Simulation summary

Ti2Ag (I4/mmm), T = 600 K by r2SCAN => median MFP of heat-carrying phonons 5.4 nm, median group velocity vg of the heat carriers 2.8 km s⁻¹, median lifetime of heat-carrying phonons 2.4 ps